Computed values

K3 Ni2 O4 (space group Cmcm) by harmonic phonons (r2SCAN+U, with PBEsol+U's Born charges) => lowest q = 0 optical phonon wavenumber at the r2SCAN+U level (negative for an unstable mode) 20 1/cm, ω_max(Γ) (r2SCAN+U, no LO-TO splitting) 706 1/cm, r2SCAN+U frequency of the lowest cell-doubling zone-boundary phonon (imaginary modes listed as negative) 21 1/cm, largest imaginary phonon frequency (r2SCAN+U, reported as negative, 0 if none) 0 1/cm, maximum phonon frequency (r2SCAN+U) 727 1/cm, average phonon frequency (r2SCAN+U) 295 1/cm